crystal	symmetry	theory	result	experiment
Ag3Br4	I41/amd	r2SCAN+rVV10	energy above the convex hull 32 meV/atom; cohesive energy per atom 2.57 eV atom⁻¹; DOS at EF 0.73 per eV per atom; γ_bare 11.97 mJ/(mol K²); calculated density 5.62 g/cm³	-
Ga₃AuY₂	Cm, no. 8	r2SCAN meta-GGA	energy above the convex hull 40 meV/atom; cohesive energy per atom 4.17 eV atom⁻¹; DOS at EF 0.45 per eV per atom; γ_bare 6.36 mJ/(mol K²); calculated density 7.94 g/cm³; formation energy per atom including spin-orbit coupling -0.821 eV atom⁻¹	-
ZnTe (zinc telluride)	F4̄3m, no. 216	r2SCAN+rVV10, harmonic	maximum phonon frequency (r2SCAN) 208 1/cm; entropy of lattice vibrations at 298 K at the r2SCAN level 81.2 J/(mol K); largest-magnitude imaginary frequency in the r2SCAN phonon spectrum (shown as negative, 0 if none) 0 1/cm; one-dimensional root-mean-square displacement of tellurium at 0 K from r2SCAN 0.0391 Å; mean vibration frequency of tellurium atoms with the r²SCAN meta-GGA 117 1/cm; Te-sublattice mean force constant at the r2SCAN level 127 N/m	standard entropy 77.8 J/(mol K) (zincblende, 298 K)
Pt₂Pd₆V	Fmmm, no. 69	r2SCAN meta-GGA	energy above the convex hull 2 meV/atom; cohesive energy per atom 4.73 eV atom⁻¹; DOS at EF 0.98 per eV per atom; γ_bare 20.70 mJ/(mol K²); calculated density 13.55 g/cm³; formation energy per atom including spin-orbit coupling -0.215 eV atom⁻¹	-
Ca₃(BO₃)₂ (calcium orthoborate)	R3̄c, no. 167	r2SCAN, harmonic	ω_upper/ω_lower of the lowest phonon gap (r2SCAN, 1 if none) 1.3; zero-point energy (ZPE) calculated with r2SCAN 89.4 meV/atom; entropy of lattice vibrations at 298 K at the r2SCAN level 186 J/(mol K)	standard entropy 183.7 J/(mol K) (298 K)
Ga₂MoNb₂	P4/mbm, no. 127	PBEsol+DMFT	coefficient of the T-linear term in the electronic heat capacity 5.310 mJ/(mol K²)	-
PdAsS	P213	PBEsol+DMFT	coefficient of the T-linear term in the electronic heat capacity 3.492 mJ/(mol K²)	-
PdIr₂Nb₃	P4/mmm, no. 123	r2SCAN meta-GGA	energy above the convex hull 32 meV/atom; cohesive energy per atom 6.78 eV atom⁻¹; DOS at EF 0.79 per eV per atom; γ_bare 11.16 mJ/(mol K²); calculated density 13.35 g/cm³; formation energy per atom including spin-orbit coupling -0.499 eV atom⁻¹	-
PuCoBaS₃	Cmcm, no. 63	r2SCAN meta-GGA	energy above the convex hull 25 meV/atom; cohesive energy per atom 4.93 eV atom⁻¹; DOS at EF 0.25 per eV per atom; γ_bare 3.54 mJ/(mol K²); calculated density 6.22 g/cm³; formation energy per atom including spin-orbit coupling -1.777 eV atom⁻¹	-
CsHgF5	Imma	r2SCAN meta-GGA	energy above the convex hull 8 meV/atom; cohesive energy per atom 2.47 eV atom⁻¹; DOS at EF 0.42 per eV per atom; γ_bare 6.86 mJ/(mol K²); calculated density 4.91 g/cm³; formation energy per atom including spin-orbit coupling -1.696 eV atom⁻¹	-
Ti2SeS3	Pm	r2SCAN+rVV10	energy above the convex hull 2 meV/atom; cohesive energy per atom 5.09 eV atom⁻¹; DOS at EF 0.05 per eV per atom; γ_bare 0.78 mJ/(mol K²); calculated density 3.74 g/cm³	-
TiCrMgS₄	Imma, no. 74	r2SCAN meta-GGA	energy above the convex hull 48 meV/atom; cohesive energy per atom 4.50 eV atom⁻¹; DOS at EF 0.18 per eV per atom; γ_bare 3.01 mJ/(mol K²); calculated density 3.08 g/cm³	-
Co₅TiSc₂B₂	P4/mbm, no. 127	r2SCAN meta-GGA	energy above the convex hull 28 meV/atom; cohesive energy per atom 5.35 eV atom⁻¹; DOS at EF 0.22 per eV per atom; γ_bare 5.1 mJ/(mol K²); calculated density 6.61 g/cm³	-
Al₄Nb₂La	I4/mmm, no. 139	r2SCAN meta-GGA	energy above the convex hull 64 meV/atom; cohesive energy per atom 4.85 eV atom⁻¹; DOS at EF 0.89 per eV per atom; γ_bare 14.77 mJ/(mol K²); calculated density 5.29 g/cm³	-
Pd2Pt9Cu	P4/mmm	r2SCAN meta-GGA	energy above the convex hull 4 meV/atom; cohesive energy per atom 5.33 eV atom⁻¹; DOS at EF 1.43 per eV per atom; γ_bare 40.3 mJ/(mol K²); calculated density 18.86 g/cm³; formation energy per atom including spin-orbit coupling -0.064 eV atom⁻¹	-
NiTa₂Te₅	Cmcm, no. 63	r2SCAN+rVV10	energy above the convex hull 0.0 meV/atom; cohesive energy per atom 4.67 eV atom⁻¹; DOS at EF 0.22 per eV per atom; γ_bare 4.08 mJ/(mol K²); calculated density 8.18 g/cm³; formation energy per atom including spin-orbit coupling -0.400 eV atom⁻¹	-
Al₅AuSc₆	Cmmm, no. 65	r2SCAN meta-GGA	energy above the convex hull 41 meV/atom; cohesive energy per atom 4.31 eV atom⁻¹; DOS at EF 0.52 per eV per atom; γ_bare 14.6 mJ/(mol K²); calculated density 4.30 g/cm³; formation energy per atom including spin-orbit coupling -0.516 eV atom⁻¹	-
YbAuGaAl2	I4mm	r2SCAN meta-GGA	energy above the convex hull 0.0 meV/atom; cohesive energy per atom 3.75 eV atom⁻¹; DOS at EF 0.50 per eV per atom; γ_bare 5.95 mJ/(mol K²); calculated density 8.51 g/cm³; formation energy per atom including spin-orbit coupling -0.676 eV atom⁻¹	-
Zn₄Se₃S	P4̄3m, no. 215	r2SCAN meta-GGA	molar heat capacity at constant volume at 50 K 60.8 J/(mol K); molar heat capacity at constant volume at 100 K 124.8 J/(mol K); molar heat capacity at constant volume at 200 K 173.6 J/(mol K); molar heat capacity at constant volume at 298 K 187.2 J/(mol K); molar heat capacity at constant volume at 600 K 196.0 J/(mol K); molar heat capacity at constant volume at 1000 K 198.4 J/(mol K)	-
MnPd3Cu3	P63/m	r2SCAN meta-GGA	energy above the convex hull 88 meV/atom; cohesive energy per atom 4.06 eV atom⁻¹; DOS at EF 0.28 per eV per atom; γ_bare 4.62 mJ/(mol K²); calculated density 9.91 g/cm³	-
Zn₂PdMgY₄	R3̄m, no. 166	r2SCAN meta-GGA	energy above the convex hull 16 meV/atom; cohesive energy per atom 3.60 eV atom⁻¹; DOS at EF 0.63 per eV per atom; γ_bare 11.84 mJ/(mol K²); calculated density 5.49 g/cm³	-
Fe₂CaAsP	I4mm, no. 107	r2SCAN meta-GGA	energy above the convex hull 47 meV/atom; cohesive energy per atom 4.20 eV atom⁻¹; DOS at EF 0.14 per eV per atom; γ_bare 1.65 mJ/(mol K²); calculated density 4.93 g/cm³	-
Mo₂B₃	Imm2, no. 44	PBEsol+DMFT	coefficient of the T-linear term in the electronic heat capacity 4.250 mJ/(mol K²)	-
In₈AgMg₂	P4/mmm, no. 123	r2SCAN meta-GGA	energy above the convex hull 37 meV/atom; cohesive energy per atom 2.36 eV atom⁻¹; DOS at EF 0.40 per eV per atom; γ_bare 10.2 mJ/(mol K²); calculated density 6.65 g/cm³	-